{"compound": "lithium hexafluorohafnate (Li₂HfF₆)", "space_group": "P3̄1m", "method": "DFT (r2SCAN)", "Fröhlich polaron constant α of conduction electrons": 11.4, "valence-band Fröhlich constant": 10.9, "averaged LO-phonon energy ELO [meV]": 64}
{"compound": "ZnPtF₆", "space_group": "R3̄", "method": "DFT (r2SCAN)", "Fröhlich polaron constant α of conduction electrons": 4.39, "conduction-band polaron binding energy [meV]": 225, "polaron effective mass m*p (electron) [m0]": 9.2, "valence-band Fröhlich constant": 4.97, "E_bind of the hole polaron [meV]": 257, "averaged LO-phonon energy ELO [meV]": 48}
{"compound": "calcium hafnium oxide (CaHfO₃)", "space_group": "P4mm", "method": "DFT (r2SCAN)", "Fröhlich polaron constant α of conduction electrons": 2.89, "conduction-band polaron binding energy [meV]": 180, "polaron effective mass m*p (electron) [m0]": 1.2, "valence-band Fröhlich constant": 5.35, "E_bind of the hole polaron [meV]": 344, "averaged LO-phonon energy ELO [meV]": 59}
{"compound": "Cu2O", "space_group": "Fd-3m", "method": "DFT (r2SCAN)", "Fröhlich polaron constant α of conduction electrons": 0.168, "conduction-band polaron binding energy [meV]": 10, "polaron effective mass m*p (electron) [m0]": 1.1, "valence-band Fröhlich constant": 0.204, "E_bind of the hole polaron [meV]": 12, "polaron effective mass mp* (holes) [m0]": 1.7}
{"compound": "YGaO₃", "space_group": "C2/c", "method": "DFT (r2SCAN)", "Fröhlich polaron constant α of conduction electrons": 1.92, "conduction-band polaron binding energy [meV]": 128, "polaron effective mass m*p (electron) [m0]": 0.62, "valence-band Fröhlich constant": 4.83, "E_bind of the hole polaron [meV]": 335, "averaged LO-phonon energy ELO [meV]": 65}
{"compound": "ScF3", "space_group": "P6/mmm", "method": "DFT (r2SCAN)", "Fröhlich polaron constant α of conduction electrons": 9.01, "valence-band Fröhlich constant": 12.3, "averaged LO-phonon energy ELO [meV]": 65}
{"compound": "SmSF", "space_group": "P4/nmm", "method": "DFT (r2SCAN)", "Fröhlich polaron constant α of conduction electrons": 1.40, "conduction-band polaron binding energy [meV]": 62, "polaron effective mass m*p (electron) [m0]": 0.51, "valence-band Fröhlich constant": 1.90, "E_bind of the hole polaron [meV]": 85, "polaron effective mass mp* (holes) [m0]": 1.0}
{"compound": "Tl(IO3)3", "space_group": "R-3", "method": "r2SCAN+rVV10 and r2SCAN", "Fröhlich polaron constant α of conduction electrons": 4.02, "conduction-band polaron binding energy [meV]": 156, "polaron effective mass m*p (electron) [m0]": 4.1, "averaged LO-phonon energy ELO [meV]": 37}
{"compound": "AgCuCdSiS₄", "space_group": "I4̄", "method": "DFT (r2SCAN)", "Fröhlich polaron constant α of conduction electrons": 0.499, "conduction-band polaron binding energy [meV]": 16, "polaron effective mass m*p (electron) [m0]": 0.23, "valence-band Fröhlich constant": 1.05, "E_bind of the hole polaron [meV]": 33, "polaron effective mass mp* (holes) [m0]": 1.3}
{"compound": "PdAu₂F₆", "space_group": "P1̄", "method": "r2SCAN+rVV10 and r2SCAN", "Fröhlich polaron constant α of conduction electrons": 1.18, "conduction-band polaron binding energy [meV]": 52, "polaron effective mass m*p (electron) [m0]": 2.1, "valence-band Fröhlich constant": 1.70, "E_bind of the hole polaron [meV]": 76, "polaron effective mass mp* (holes) [m0]": 6.4}
{"compound": "beta-HfB₂O₅", "method": "DFT (r2SCAN)", "Fröhlich polaron constant α of conduction electrons": 3.68, "conduction-band polaron binding energy [meV]": 332, "valence-band Fröhlich constant": 4.94, "E_bind of the hole polaron [meV]": 453, "averaged LO-phonon energy ELO [meV]": 86}
{"compound": "α-trisodium hexahydroaluminate", "method": "DFT (r2SCAN)", "Fröhlich polaron constant α of conduction electrons": 1.86, "conduction-band polaron binding energy [meV]": 177, "polaron effective mass m*p (electron) [m0]": 0.64, "valence-band Fröhlich constant": 4.13, "E_bind of the hole polaron [meV]": 405, "polaron effective mass mp* (holes) [m0]": 6.3}
{"compound": "orthorhombic perovskite bismuth indate", "space_group": "Pna2₁", "method": "DFT (r2SCAN)", "Fröhlich polaron constant α of conduction electrons": 2.76, "conduction-band polaron binding energy [meV]": 151, "averaged LO-phonon energy ELO [meV]": 52}
{"compound": "La3BiO7", "space_group": "Cmcm", "method": "DFT (r2SCAN)", "Fröhlich polaron constant α of conduction electrons": 2.55, "conduction-band polaron binding energy [meV]": 145, "polaron effective mass m*p (electron) [m0]": 1.4, "valence-band Fröhlich constant": 4.49, "E_bind of the hole polaron [meV]": 268, "averaged LO-phonon energy ELO [meV]": 55}
{"compound": "BiGaAl₂Se₆", "space_group": "C2/c", "method": "r2SCAN+rVV10 and r2SCAN", "Fröhlich polaron constant α of conduction electrons": 1.52, "conduction-band polaron binding energy [meV]": 32, "polaron effective mass m*p (electron) [m0]": 0.70, "valence-band Fröhlich constant": 2.76, "E_bind of the hole polaron [meV]": 59, "polaron effective mass mp* (holes) [m0]": 3.2}
{"compound": "potassium zirconium fluoride (K₂ZrF₆)", "space_group": "C2/c", "method": "DFT (r2SCAN)", "Fröhlich polaron constant α of conduction electrons": 16.8, "averaged LO-phonon energy ELO [meV]": 44}